formula, space group, case, theory, result
RbMnP, P4/nmm, -, "r2SCAN linear response, mean field", T_N^MFA (linear response) 1179 K
CsCrCl3, P3121, -, r2SCAN+U, crystallographic density Dx 3.64 g/cm3; ΔE vs. competing phases 21 meV atom⁻¹
SnSb2Te4, -, "ultrathin sheet, bilayer, 180° twist, Te on top of Te", LDA, "calculated direct gap Eg,dir 0.629 eV"
RuRh, R-3m, -, r²SCAN, minimum optical phonon frequency ω_min at the Γ point (imaginary modes negative) 121.4 cm⁻¹
ZnFeInO4, R3m, -, r²SCAN, crystallographic density Dx 6.03 g/cm3; ΔE vs. competing phases 10 meV atom⁻¹; E_coh per atom 4.56 eV atom⁻¹
tetragonal BaMoO4, -, temperature: 600, Boltzmann equation in PET-MAD (on a structure that the potential relaxed and DFT didn't), "phonon mean free path at 50% cumulative lattice thermal conductivity at 600 K (BTE, machine-learning potential) 7.0 nm"
AlOF, P-3, -, HSE06+D3, formation energy from the elements -3.38 eV atom⁻¹
Sc2AlN3, I4/mmm, -, GGA-PBEsol, bulk modulus 218 GPa